trigonal GaIn₂Te₂Se in P-3m1, (11-20)-plane biaxial strain: +3% by PBEsol → Drude plasma energy ħω_p averaged over directions 6.100 eV, direction-averaged resistivity scaling figure of merit (ρ0λ) 12.41 10⁻¹⁶ Ω m², E_strain 11.48 meV per atom, half-trace of the in-plane stress tensor (compression negative) 2.423 GPa